Calculated properties

r2SCAN run on ScFe2CP (Cmcm, #63) finished: cell volume = 231.0 Å³, number of atoms in the cell = 20
vdW-DF-cx run on CaZnSn (P4/nmm, #129) finished: cell volume = 144.1 Å³, number of atoms in the cell = 6
MACE-MPA-0 (machine-learned potential) run on rubidium iodate (RbIO3) (Pmn2_1, #31) finished: cell volume (Z = 2) = 199.8 Å³, volume per atom = 19.98 Å³
PBEsol run on monoclinic NaOH (P21/m) finished: cell volume (Z = 2) = 62.45 Å³, volume per atom = 10.41 Å³
PBEsol run on RuPt3 (Pm-3m) finished: cell volume (4 atoms) = 58.31 Å³
r2SCAN run on BeAg2I4 (I-42m, #121) finished: cell volume = 496.5 Å³, number of formula units Z = 2
r2SCAN run on RuZn2Ge (P6_3/mmc, #194) finished: cell volume (8 atoms) = 122.8 Å³
PBEsol run on magnesium hafnate (MgHfO3) (R32, #155) finished: cell volume (hexagonal axes) = 361.8 Å³, number of formula units Z = 6